Calculated properties

1. cubic PuAl3: DFT (r2SCAN) unit cell volume (4 atoms) 75.84 Å³
2. Li4 Sb2 Sr1 (space group R-3m, rhombohedral): DFT (r2SCAN) unit cell volume (hexagonal axes) 488.6 Å³, number of formula units Z 3
3. Bi2 Cl1 Lu1 O4 (space group P4/mmm, tetragonal): r2SCAN+D4 unit cell volume 129.7 Å³, number of formula units Z 1
4. Be1 Cd1 Se1 Te1 (space group Cc, monoclinic): TM unit cell volume 391.1 Å³, number of formula units Z 4
5. ZrTiMoCo (space group P4mm): PET-OMat-S (machine-learned potential) unit cell volume 63.83 Å³, number of atoms in the cell 4
6. Hf1 O6 Sn1 Sr2 (space group P4/mmm, tetragonal): DFT (PBE) unit cell volume 140.4 Å³, number of atoms in the cell 10
7. Ga4Bi3Sb (space group P-43m): DFT (PBEsol) unit cell volume (8 atoms) 247.2 Å³, volume per atom 30.90 Å³
8. Ga3 In3 P1 Sb5 (space group P31m, trigonal): DFT (PBEsol) unit cell volume (12 atoms) 358.4 Å³, volume per atom 29.87 Å³